Calculated properties

Bi2In5Te (I4/mcm) (nonmagnetic calculation) was studied in r2SCAN+rVV10, where its theoretical density equals 8.16 g/cm³, its cohesive energy equals 2.64 eV/atom and its electronic density of states at the Fermi level N(E_F) equals 0.48 per eV per atom.

ZnPdScF7 (P-1) was studied in r2SCAN, where its theoretical density equals 4.50 g/cm³, its energy relative to competing phases equals 32 meV/atom and its cohesive energy equals 4.45 eV/atom.

Within r2SCAN, NbYBa2O6 (I4/m) is found to have a theoretical density of 6.08 g/cm³, an energy relative to competing phases of -69 meV/atom and a cohesive energy of 6.56 eV/atom. As measured, NbYBa2O6 (Fm-3m) has a density of 6.11 g/cm³.

Within r2SCAN, NiZr2Si3 (P63/mmc) is found to have a theoretical density of 6.172 g/cm³, a mean distance to the closest neighbouring atom of 2.605 Å, a length of lattice vector a of 5.058 Å, a unit-cell edge length c of 7.902 Å and a ⟨d_NN⟩ (Ni site, 6-fold coordination) of 2.461 Å.

Within r2SCAN, Al2InMn (I4/mmm) is found to have a theoretical density of 5.46 g/cm³, an energy relative to competing phases of 194 meV/atom, a cohesive energy of 3.21 eV/atom and an electronic density of states at the Fermi level N(E_F) of 0.38 per eV per atom.

Within r2SCAN, Ti2Ca3O7 (I4/mmm) is found to have a theoretical density of 3.79 g/cm³, an energy relative to competing phases of 47 meV/atom and a cohesive energy of 6.32 eV/atom. Experiment gives Ti2Ca3O7 (Cmc21) a density of 3.75 g/cm³ (annealed at 1200 C).

Within HSE06, GaY2Te (Cmcm) is found to have a theoretical density of 5.90 g/cm³ and an energy relative to competing phases of -4 meV/atom.

Within r2SCAN+rVV10, GeTaSe4 (Pnnm) is found to have a theoretical density of 6.03 g/cm³, an energy relative to competing phases of 45 meV/atom, a cohesive energy of 4.44 eV/atom and an electronic density of states at the Fermi level N(E_F) of 0.20 per eV per atom.

elpasolite AlNaRb2F6 (Fm-3m) was studied in r2SCAN, where its theoretical density equals 3.93 g/cm³, its energy relative to competing phases equals -46 meV/atom and its cohesive energy equals 4.60 eV/atom.

a-Si0.83Li0.17O1.745 was studied in r2SCAN+rVV10 (remark: a learned potential made the glass), where its mass per unit volume equals 2.27 g/cm³.

Within r2SCAN+U, double perovskite MoFeSr2O6 (I4/m) is found to have a theoretical density of 5.71 g/cm³, an energy relative to competing phases of 6 meV/atom and an electronic density of states at the Fermi level N(E_F) of 0.10 per eV per atom. In the lab, MoFeSr2O6 (I4/m) shows a density of 5714 kg/m³, or 5.714 g/cm³ (tetragonal double perovskite).

HfScYSe5 (C2/m) was studied in r2SCAN+rVV10, where its theoretical density equals 5.71 g/cm³, its energy relative to competing phases equals 51 meV/atom and its cohesive energy equals 5.43 eV/atom.

Within r2SCAN+U, SrMn(CO3)2 (P21) is found to have a theoretical density of 3.70 g/cm³ and an energy relative to competing phases of 18 meV/atom.

Within r2SCAN+U, MoCu2O4 (C2/c) is found to have a theoretical density of 5.47 g/cm³ and an energy relative to competing phases of 41 meV/atom.

a-Sb5Se95 was studied in r2SCAN+rVV10 (remark: a learned potential made the glass), where its mass per unit volume equals 4.30 g/cm³.

Within r2SCAN, Au3Ti2 (Cmcm) is found to have a theoretical density of 13.53 g/cm³, a mean distance to the closest neighbouring atom of 2.802 Å, a length of lattice vector a of 14.41 Å, a b-axis lattice constant of 4.944 Å, a unit-cell edge length c of 4.733 Å and a ⟨d_NN⟩ (Au site, 12-fold coordination) of 2.883 Å.

amorphous Hf59Ge22Ta19 oxide was studied in r2SCAN+rVV10 (remark: a learned potential made the glass), where its mass per unit volume equals 7.95 g/cm³.

Within r2SCAN, InPtPdTi (F-43m) is found to have a theoretical density of 11.69 g/cm³, a mean distance to the closest neighbouring atom of 2.777 Å, a length of lattice vector a of 6.414 Å and a ⟨d_NN⟩ (Pt site, 8-fold coordination) of 2.777 Å.

Ag4AsPSe6 (Cm) was studied in r2SCAN, where its theoretical density equals 5.62 g/cm³, its energy relative to competing phases equals 28 meV/atom and its cohesive energy equals 2.87 eV/atom.

Na2CsSbSeS3 (Cm) was studied in r2SCAN, where its theoretical density equals 3.195 g/cm³, its mean distance to the closest neighbouring atom equals 2.629 Å, its length of lattice vector a equals 8.973 Å, its b-axis lattice constant equals 10.35 Å, its unit-cell edge length c equals 6.913 Å and its conventional unit cell angle β equals 129.6 degrees.

Within r2SCAN, Laves phase U2Fe3Ge (P63/mmc) is found to have a theoretical density of 12.7 g/cm³.

Within r2SCAN, UCr2O6 (P-31m) is found to have a theoretical density of 7.29 g/cm³, an energy relative to competing phases of -18 meV/atom and a cohesive energy of 6.09 eV/atom. As measured, UCr2O6 (phase not stated) has a density of 7.31 g/cm³ (calculated from X-ray cell, powder X-ray diffraction).

Within r2SCAN, TiSc4O8 (Amm2) is found to have a theoretical density of 3.52 g/cm³ and a cohesive energy of 7.03 eV/atom.

GaNaP (C2/m) was studied in r2SCAN+rVV10, where its theoretical density equals 3.25 g/cm³, its energy relative to competing phases equals -4 meV/atom and its cohesive energy equals 3.06 eV/atom.